First-principles data

Formula & Space group & Method & Result \\
\hline
VCoRu2 & No. 123 & r2SCAN+SOC & orbital moments (spins along b, Co) 0.065 μB; orbital moments (spins along a, Co) 0.063 μB \\
copper(II) fluoride & No. 60 & r2SCAN shifted to the HSE06 gap & refractive index at long wavelengths 1.62; electronic permittivity 2.62; refractive index at 589 nm 1.64; birefringence at long wavelengths 0.119; birefringence at 589 nm 0.130; Abbe number 34 \\
platinum disulfide & No. 62 & r²SCAN & theoretical least direct gap with spin-orbit coupling 0.88 eV \\
Pt5Ni & No. 38 & AM05 & density of states within about 0.4 eV of the Fermi level 1.674 states/eV per atom; spin polarisation near the Fermi level -19.97 %; largest spin moment on one atom 0.758 μB \\